With r2SCAN meta-GGA, we obtain for the (110) surface of SmRh (space group Pm-3m) a surface energy per unit area of 1.2 J/m^2.

Calculations on orthorhombic ReMg₂SrN₄ (space group Pmn2₁) with r2SCAN meta-GGA yield an antiferromagnetic-to-paramagnetic transition temperature of 21 K, a molecular-field ordering temperature of 44 K, a Curie-Weiss temperature θ_CW of 3.6 K, a bandwidth of the spin-wave dispersion of 31 meV and a speed of the fastest magnons of 18 km s⁻¹.

Calculations on the monoclinic NbCrCa₂O₆(001) surface (space group P2₁/c) (top layer 2 O, then CrNb, from the bulk band edges) with HSE06 hybrid DFT yield a valence band maximum below the vacuum level of 6.3 eV.

With r2SCAN meta-GGA, we obtain for monoclinic In₂Ti₆O (space group C2/m) an average volume per atom of 16 A^3/atom.